Calculated properties

L12 PdPt$_3$ by GGA-PBEsol -> volume of the unit cell (4 atoms) 59.45 Å³, volume per atom 14.86 Å³